Simulation summary

La2Pd3AgAl4 [P-4m2]
functional: r2SCAN
mean Bader charge on lanthanum atoms: 1.55 e
mean Bader charge on palladium atoms: -2.30 e
mean Bader charge on silver atoms: -1.32 e
mean Bader charge on aluminum atoms: 1.28 e

triclinic C9H8N2S5 [P-1]
functional: r²SCAN+rVV10
mean Bader charge on carbon atoms: 0.11 e
mean Bader charge on hydrogen atoms: 0.10 e
mean Bader charge on nitrogen atoms: -1.32 e
mean Bader charge on sulfur atoms: 0.17 e

orthorhombic AlMg6Y [Amm2]
functional: r2SCAN
mean Bader charge on aluminum atoms: -3.09 e

tetragonal Ag3MnS4 [I-42m]
functional: r2SCAN
mean Bader charge on silver atoms: 0.50 e
mean Bader charge on manganese atoms: 1.22 e
mean Bader charge on sulfur atoms: -0.68 e

triclinic C12H15N3O [P-1]
functional: r²SCAN+rVV10
mean Bader charge on carbon atoms: 0.23 e
mean Bader charge on hydrogen atoms: 0.10 e
mean Bader charge on oxygen atoms: -1.27 e
mean Bader charge on nitrogen atoms: -1.01 e

monoclinic Sc6Se3Sn [P21/m]
functional: r2SCAN
mean Bader charge on scandium atoms: 1.24 e
mean Bader charge on tin atoms: -2.25 e
mean Bader charge on selenium atoms: -1.73 e

orthorhombic IrNiSi4Y2 [Amm2]
functional: r2SCAN
mean Bader charge on yttrium atoms: 1.72 e
mean Bader charge on nickel atoms: -1.01 e
mean Bader charge on iridium atoms: -2.60 e
mean Bader charge on silicon atoms: 0.04 e

Bi3InTa4O16 [P1]
functional: r2SCAN
mean Bader charge on bismuth atoms: 2.05 e
mean Bader charge on indium atoms: 2.02 e
mean Bader charge on tantalum atoms: 3.03 e
mean Bader charge on oxygen atoms: -1.27 e

monoclinic Cl2HfI4Tl2 [C2/m]
functional: r²SCAN+rVV10
mean Bader charge on thallium atoms: 0.70 e
mean Bader charge on hafnium atoms: 2.23 e
mean Bader charge on iodine atoms: -0.56 e
mean Bader charge on chlorine atoms: -0.69 e

hexagonal MnNiSi [P-62m]
functional: r2SCAN
mean Bader charge on manganese atoms: 0.70 e
mean Bader charge on nickel atoms: -0.56 e
mean Bader charge on silicon atoms: -0.14 e

rhombohedral Cl6InLi2Rb [R-3]
functional: r²SCAN+rVV10
mean Bader charge on rubidium atoms: 0.89 e
mean Bader charge on lithium atoms: 0.91 e
mean Bader charge on indium atoms: 1.75 e
mean Bader charge on chlorine atoms: -0.74 e

RbCuCdSe2 [Cmme]
functional: r²SCAN+rVV10
mean Bader charge on rubidium atoms: 0.82 e
mean Bader charge on copper atoms: 0.25 e
mean Bader charge on cadmium atoms: 0.74 e
mean Bader charge on selenium atoms: -0.91 e